Task: estimate the r²SCAN result for AcNaPd<sub>4</sub> (space group #216).
Answer: net moment 0.00 μB/formula unit

Q: What does r2SCAN+U+rVV10 give for FeO<sub>6</sub>RhS (space group #21)?
A: The net moment is 0.00 μB/formula unit.

Task: estimate the r²SCAN result for CuN<sub>3</sub>Zr<sub>2</sub> (space group #194).
Answer: net moment 0.00 μB/formula unit

Task: estimate the PBE0 result for SrLa2Ga2O7 (space group I4mm).
Answer: net moment 0.00 μB/formula unit

Q: What does r²SCAN give for AgLiSe (space group #12)?
A: The net moment is 0.00 μB/formula unit.

Task: estimate the r2SCAN+U result for H<sub>6</sub>NaO<sub>14</sub>S<sub>2</sub>V<sub>3</sub> (space group #166) (remark: the magnetic order is undecided).
Answer: net moment 6.00 μB/formula unit

Task: estimate the r²SCAN result for Li<sub>2</sub>S<sub>2</sub>Zn (space group #137).
Answer: net moment 0.00 μB/formula unit

Q: What does r2SCAN+rVV10 give for Sn<sub>3</sub>Ti<sub>2</sub> (space group #64)?
A: The net moment is 0.00 μB/formula unit.

Task: estimate the HISS result for GaNi<sub>6</sub>Si (space group #123).
Answer: net moment 3.00 μB/formula unit

Q: What does r2SCAN+U give for F<sub>12</sub>Mn<sub>3</sub>Na<sub>2</sub> (space group #3) (remark: the magnetic order is undecided)?
A: The net moment is 11.00 μB/formula unit.

Q: What does r²SCAN give for Al<sub>6</sub>LaNdTh (space group #187) (remark: 4f moments left out)?
A: The net moment is 0.00 μB/formula unit.

Task: estimate the r²SCAN result for F<sub>6</sub>Fr<sub>2</sub>Gd (space group #189).
Answer: net moment 8.00 μB/formula unit